DFT results

trigonal Ge2Y2Te5 [P-3m1] / rVV10 / volume of the conventional unit cell: 289.7 Å³ / number of formula units Z: 1
monoclinic barium hexaselenohypodiphosphate (Ba2P2Se6) [P2_1/c] / r²SCAN+rVV10 / cell volume V: 572.8 Å³ / number of atoms in the cell: 20
orthorhombic ZrWSi [Pnma] / PBEsol / cell volume: 198.4 Å³ / number of atoms in the cell: 12
α-calcium silicon nitride / r²SCAN+rVV10 / unit cell volume: 761.6 Å³ / number of atoms in the cell: 64
triclinic KHgScO3 [P-1] / r2SCAN / unit cell volume: 188.6 Å³ / number of atoms in the cell: 12 / volume per atom: 15.72 Å³
MoO3 [P4/nmm] / SevenNet-0 (machine-learned potential) / volume of the unit cell (Z = 2): 118.6 Å³ / volume per atom: 14.83 Å³
rhombohedral VAl2Mo2C5 [R3m] / r2SCAN / unit cell volume (hexagonal axes): 293.2 Å³ / number of formula units Z: 3 / volume per atom: 9.774 Å³
trigonal strontium metatantalate (SrTa2O6) [P-31m] / MS0 / conventional cell volume (9 atoms): 130.9 Å³
orthorhombic holmium cobaltite (HoCoO3) [Pnma] / RPBE / volume of the unit cell (Z = 4): 213.6 Å³
L10 NiFe [P4/mmm] / CHGNet 0.3.0 (machine-learned potential) / conventional cell volume: 22.38 Å³ / number of atoms in the cell: 2
orthorhombic TaNbS5 [Immm] / PBEsol / conventional cell volume (Z = 4): 667.9 Å³ / volume per atom: 23.86 Å³
hexagonal Ca2PdGe3 [P6/mmm] / PBE / volume of the unit cell: 268.6 Å³ / number of atoms in the cell: 12